Computed values

## PTe₂Zr₂ (space group R3̄m, rhombohedral)
r2SCAN+rVV10 results
states at the Fermi level per eV per atom of its element (Zr 4d): 0.54
states at the Fermi level per eV per atom of its element (P 3p): 0.087
states at the Fermi level per eV per atom of its element (Te 5s): 0.007
states at the Fermi level per eV per atom of its element (Te 5p): 0.21

## CaPb₃ (space group Pm3̄m, cubic)
DFT (r2SCAN) results
states at the Fermi level per eV per atom of its element (Ca 3d): 0.19
states at the Fermi level per eV per atom of its element (Pb 6s): 0.022
states at the Fermi level per eV per atom of its element (Pb 6p): 0.25

## MgAg8Ga6 (space group R-3)
DFT (r2SCAN) results
states at the Fermi level per eV per atom of its element (Ag 4d): 0.050
states at the Fermi level per eV per atom of its element (Ga 4s): 0.090
states at the Fermi level per eV per atom of its element (Ga 4p): 0.40

## Ba2PbOsO6 (space group P-1)
DFT (r2SCAN) results
states at the Fermi level per eV per atom of its element (Ba 5d): 0.069
states at the Fermi level per eV per atom of its element (Pb 6s): 0.028
states at the Fermi level per eV per atom of its element (Pb 6p): 0.043
states at the Fermi level per eV per atom of its element (Os 5d): 1.66
states at the Fermi level per eV per atom of its element (O 2p): 0.29

## Hg₂Na₃ (space group P4₂/mnm, tetragonal)
DFT (r2SCAN) results
states at the Fermi level per eV per atom of its element (Hg 5d): 0.006

## O₈Rh₃Sc₂ (space group C2/m, monoclinic)
DFT (r2SCAN) results
states at the Fermi level per eV per atom of its element (Sc 3d): 0.046
states at the Fermi level per eV per atom of its element (Rh 4d): 0.83
states at the Fermi level per eV per atom of its element (O 2p): 0.16

## B2 InRh
DFT (r2SCAN) results
states at the Fermi level per eV per atom of its element (Rh 4d): 0.92
states at the Fermi level per eV per atom of its element (In 5s): 0.020
states at the Fermi level per eV per atom of its element (In 5p): 0.27

## Pd₄Sn₂Sr₃ (space group C2/m, monoclinic)
DFT (r2SCAN) results
states at the Fermi level per eV per atom of its element (Sr 4d): 0.39
states at the Fermi level per eV per atom of its element (Pd 4d): 0.29
states at the Fermi level per eV per atom of its element (Sn 5s): 0.038
states at the Fermi level per eV per atom of its element (Sn 5p): 0.93